## tetragonal ScCaSb in P4/nmm
GGA-PBEsol results
remark: the magnetic order is undecided
largest atomic moment: 0.27 μB
magnetisation: 0.07 T
size of the spin polarisation at Fermi level: 18 %
lead of parallel spins over the best other order: 1 meV per magnetic atom